1. RbCdFe2Cl8 (space group C2/m): r2SCAN+U+rVV10 saturation magnetization 0.31 T, Fermi-level spin polarization -100 %
2. KU2O6 (space group F-43m): r2SCAN+U saturation magnetization 0.077 T
3. Sc2Ni8P (space group Amm2): r²SCAN saturation magnetization 0.097 T, Fermi-level spin polarization -17 %
4. Ti3Mn3SiAs2 (space group P-62m): r²SCAN saturation magnetization 0.68 T, Fermi-level spin polarization -17 %